Task: estimate the LDA result for tetragonal CuGeS$_4$Sc (#82).
Answer: unit cell volume (Z = 2) 295.4 Å³ and volume per atom 21.10 Å³

Q: What does r2SCAN+rVV10 give for monoclinic Cl$_2$Ga$_2$O$_4$Sn (#12)?
A: The unit cell volume is 307.4 Å³ and the number of atoms in the cell is 18.

Task: estimate the PBEsol result for F3 K1 Rb2 (I4/mmm, no. 139).
Answer: unit cell volume 343.4 Å³ and number of atoms in the cell 12

Task: estimate the PBEsol result for rhombohedral PbSSeSn (#160).
Answer: unit cell volume (hexagonal axes) 623.6 Å³, number of atoms in the cell 24 and volume per atom 25.98 Å³

Task: estimate the PBEsol result for orthorhombic FeO$_3$Y.
Answer: unit cell volume 219.2 Å³ and number of formula units Z 4

Q: What does r²SCAN give for rhombohedral scandium aluminum oxide (ScAlO$_3$) (#161)?
A: The unit cell volume (hexagonal axes) is 293.2 Å³ and the number of atoms in the cell is 30.

Task: estimate the r²SCAN result for tetragonal palladium selenide (PdSe) (#135).
Answer: unit cell volume 963.8 Å³ and number of formula units Z 24

Task: estimate the r²SCAN result for Co2ZrSn (P4/mmm).
Answer: unit cell volume 64.60 Å³ and number of atoms in the cell 4

Q: What does RPBE give for Zn2SeS (P-4m2)?
A: The unit cell volume (4 atoms) is 90.41 Å³.

Q: What does PET-OMAD-S (machine-learned potential) give for tetragonal Ge$_3$Si (#115)?
A: The unit cell volume is 175.8 Å³ and the number of atoms in the cell is 8.

Task: estimate the r²SCAN result for SiWO4 (Cmmm).
Answer: unit cell volume (Z = 2) 112.0 Å³ and volume per atom 9.332 Å³

Task: estimate the r²SCAN result for Ho1 Mg1 O3 (Pnma, no. 62).
Answer: unit cell volume 229.0 Å³, number of atoms in the cell 20 and volume per atom 11.45 Å³

Q: What does PBEsol give for cubic calcium magnesium osmium oxide (Ca$_2$MgOsO$_6$) (#225)?
A: The unit cell volume (40 atoms) is 464.4 Å³.

Q: What does rev-vdW-DF2 give for trigonal PdS$_3$SeW (#156)?
A: The unit cell volume (6 atoms) is 114.0 Å³ and the volume per atom is 19.01 Å³.

Task: estimate the HSE06 result for orthorhombic barium copper tin sulfide (BaCu$_2$SnS$_4$) (#23).
Answer: unit cell volume 391.4 Å³, number of atoms in the cell 16 and volume per atom 24.46 Å³

Q: What does vdW-DF3-opt2 give for Sn4TeSe3 (Pm)?
A: The unit cell volume is 227.4 Å³ and the number of formula units Z is 1.

Task: estimate the SevenNet-0 (machine-learned potential) result for tetragonal ClF$_2$IK$_2$ (#107).
Answer: unit cell volume (Z = 2) 310.5 Å³

Task: estimate the optB88-vdW result for SrRuIrS6 (P312) (remark: doubtful: it relaxed to a cell whose proportions differ from the given one's by over 8%).
Answer: unit cell volume 191.2 Å³, number of formula units Z 1 and volume per atom 21.24 Å³

Q: What does PET-OMat-S (machine-learned potential) give for trigonal intermetallic CoPd$_2$Ni (#156)?
A: The unit cell volume (4 atoms) is 53.15 Å³.

Q: What does r2SCAN+rVV10 give for rhombohedral LaN$_3$OTh$_2$ (#166)?
A: The unit cell volume (hexagonal axes) is 711.9 Å³, the number of atoms in the cell is 42 and the volume per atom is 16.95 Å³.

Task: estimate the PET-MAD-S 1.6 (machine-learned potential) result for hexagonal intermetallic Zr$_5$Sn$_4$ (#193).
Answer: unit cell volume 401.6 Å³ and number of atoms in the cell 18

Q: What does r²SCAN give for rhombohedral gadolinium lutetium scandium oxide (Gd$_{10}$Lu$_3$Sc$_3$O$_{24}$) (#148)?
A: The unit cell volume (hexagonal axes, Z = 6) is 3516 Å³.

Task: estimate the PET-MAD-S 1.6 (machine-learned potential) result for cubic intermetallic ZrPdAgSn (#216).
Answer: unit cell volume (Z = 4) 296.0 Å³

Q: What does r²SCAN give for orthorhombic intermetallic La$_2$Pd$_3$Cu (#25)?
A: The unit cell volume (Z = 1) is 132.5 Å³.